First-principles data

Task: estimate the r²SCAN+rVV10 result for MnPt2Te6 in C2/m.
Answer: Mn 3d PDOS at E_F (states/eV/Mn atom) 0.23, Pt 5d PDOS at E_F (states/eV/Pt atom) 0.10, Te 5s PDOS at E_F (states/eV/Te atom) 0.007 and Te 5p PDOS at E_F (states/eV/Te atom) 0.32

Task: estimate the r²SCAN result for Ba3RuO6 in P21/c.
Answer: Neel temperature 30 K, magnetic transition temperature (MFA) 49 K, Weiss temperature θ_W 36 K, magnon band width 27 meV, spin-wave velocity v_sw (maximum) 4.5 km s⁻¹ and slowest spin-wave velocity v_sw 1.2 km s⁻¹

Q: What does r²SCAN + spin-orbit coupling give for electrons in half-Heusler ScPtSb in F-43m (remark: The undoped crystal's own electrons and holes change the coefficient by 10 μV/K or more up to 10¹⁸ per cm³ at 600 K and up to 10¹⁹ at 900 K, and the second set's often at heavier doping and lower temperature too. Those values, of which some even have their sign reversed, hang on the gap, and on giving electrons and holes the same relaxation time. HSE06 gives these bands a gap of 0.79 eV)?
A: The maximum S²σ/τ at 300 K is 19 ×10¹⁰ W/(m K² s), the maximum S²σ/τ at 600 K is 53 ×10¹⁰ W/(m K² s) and the maximum S²σ/τ at 900 K is 88 ×10¹⁰ W/(m K² s).

Task: estimate the r²SCAN result for Y5Ir4Cu in P4/mmm.
Answer: fractional change in magnetic moment per fractional change in volume 16.6 and inverse volume compressibility 114 GPa

Task: estimate the HSE result for NaMn2NS in P4mm.
Answer: calculated minimum direct band gap 2.15 eV

Task: estimate the r²SCAN+rVV10 result for SrUBr6 in C2/c.
Answer: J_s 0.077 T

Task: estimate the r²SCAN with HSE06 band edges result for the Va_As defect in Be2SnSiAs4 in I-4 (optimal growth conditions for forming the defect).
Answer: defect formation energy with E_F halfway between the VBM and CBM 2.19 eV

Q: What does GGA-PBEsol give for PtPd4InGe in P4/mmm?
A: The atomic volume is 15.9 Å3/atom.

Q: What does HSE06 + spin-orbit coupling give for holes in BaZn(BO3)F in P-6?
A: The thermopower S with 1e+18 carriers/cm³ at 600 K is 793 μV/K, the thermopower S with 1e+19 carriers/cm³ at 600 K is 595 μV/K, the thermopower S with 1e+20 carriers/cm³ at 600 K is 398 μV/K and the thermopower S with 1e+21 carriers/cm³ at 600 K is 213 μV/K.

Q: What does LDA give for SrAl2 in P6/mmm?
A: The atomic volume is 24.9 Å3/atom.

Q: What does HSE give for magnesium orthoarsenate in Cmce?
A: The calculated minimum direct band gap is 5.29 eV, the crystallographic density D_x is 4.17 g/cm3 and the E_hull (compound itself excluded from the hull) is 25 meV per atom.

Task: estimate the r²SCAN shifted to the HSE06 gap result for La3CoAlS7 in P63.
Answer: calculated absorption edge offset above E_g 0.04 eV, direct absorption edge (α = 10 μm⁻¹) 4.09 eV, linear absorption coefficient (direct transitions, 589 nm) 0.00 per μm and ideal solar cell efficiency for a 0.5 μm thick absorber with direct absorption only 7.5 %

Task: estimate the SOGGA result for Li2Tl2SiS6 in Cc (remark: doubtful: it includes the strain energy of another functional's geometry).
Answer: formation enthalpy -0.64 eV atom⁻¹

Task: estimate the r²SCAN result for La2MnPt4Ge3 in P-4m2.
Answer: bare plasma frequency ω_pl 2.92 eV, root-mean-square Fermi velocity 3.96 ×10⁵ m/s, ρ_0λ product 24.4 ×10⁻¹⁶ Ω m², ω_p,min 1.61 eV, largest principal plasma frequency 3.39 eV and ρλ product along the best axis 18.9 ×10⁻¹⁶ Ω m²

Task: estimate the r²SCAN result for Y5Au2Si2 in Cmce.
Answer: Y 4d PDOS at E_F (states/eV/Y atom) 0.89, Au 5d PDOS at E_F (states/eV/Au atom) 0.062 and Si 3p PDOS at E_F (states/eV/Si atom) 0.31

Q: What does r²SCAN+rVV10 give for Y3GaTe6 in Cmc21?
A: The Bader volume averaged over Y sites is 16.9 Å3, the Bader volume averaged over Ga sites is 18.2 Å3 and the Bader volume averaged over Te sites is 42.1 Å3.

Task: estimate the r²SCAN result for Ba2MgZn2 in C2/c.
Answer: intensity reflection coefficient at 450 nm 49 %, intensity reflection coefficient at 550 nm 59 %, intensity reflection coefficient at 633 nm 67 % and intensity reflection coefficient at 650 nm 68 %

Task: estimate the Boltzmann equation in r²SCAN+U result for CaMnTi2O6 in P42mc (remark: without scattering by spins).
Answer: ratio of κ_ph along the most conductive direction to that along the least conductive (300 K, Boltzmann equation, r²SCAN+U) 1.19, minimum over directions of the lattice thermal conductivity κ_l at 300 K from Boltzmann transport using r2SCAN with a Hubbard U correction 3.29 W m-1 K-1, r2SCAN+U BTE lattice thermal conductivity κ_lat at 300 K, averaged over x, y and z 3.71 W m-1 K-1 and orientationally averaged lattice contribution to the thermal conductivity for a crystallite size of 50 nm at 300 K (DFT+U, r2SCAN functional) 2.8 W m-1 K-1

Task: estimate the r²SCAN+rVV10 result for molybdenum triselenide in P21.
Answer: atomic volume 23.4 Å3/atom

Q: What does r²SCAN give for ScOs3B4 in Cmcm?
A: The K_0 is 307 GPa.

Task: estimate the r²SCAN result for AgRuF5 in C2/c.
Answer: atomic volume 15.3 Å3/atom

Q: What does r²SCAN give for FeCo5Ga2 in I4/mmm?
A: The magnetic moment on the iron atom is 3.04 μ_B and the magnetic moment on the gallium atom is -0.05 μ_B.

Task: estimate the r²SCAN result for TiNiZn in P-62m.
Answer: L* (CIELAB colour) 81, CIE a* -2, colour coordinate b* 2 and C*_ab 3

Task: estimate the HSE result for ordered Mg0.25Zn0.75Cu in P4/mmm.
Answer: density of electronic states g(E) within roughly 0.4 eV on either side of the Fermi level 0.215 states/eV per atom

Q: What does r²SCAN+U give for BaCuCdF7 in P21/c?
A: The magnetic moment per atom is 0.00 μB/atom.

Q: What does LMBJ give for CsKBa2Sb2 in P-3m1 (1:1 superlattice)?
A: The hole effective mass (harmonic mean over directions) is 0.235 m₀.

Q: What does r²SCAN give for Y2Ni16Al in R3m?
A: The Bader volume averaged over Y sites is 13.9 Å3, the Bader volume averaged over Ni sites is 12.5 Å3 and the Bader volume averaged over Al sites is 6.0 Å3.

Q: What does r²SCAN+rVV10 give for Tl2DyBiS4 in P2/m (remark: 4f levels left out)?
A: The hull distance is 0.0 meV per atom, the crystallographic density D_x is 7.19 g/cm3 and the E_form (SOC) is -1.051 eV atom⁻¹.

Q: What does r²SCAN+U give for hexagonal yttrium orthoferrite in P63cm?
A: The maximum sphere-projected spin moment is 3.86 μ_B.

Task: estimate the evGW0@r²SCAN result for TiGeO4 in I-4m2.
Answer: calculated band gap E_g 4.93 eV

Task: estimate the r²SCAN result for MgIr8 in I4/mmm.
Answer: Bader volume averaged over Mg sites 4.7 Å3 and Bader volume averaged over Ir sites 15.6 Å3

Task: estimate the r²SCAN+D3(BJ) result for an atomically thin sheet of LuInI6 in C2 (1L).
Answer: cleavage energy E_cl 0.17 J m-2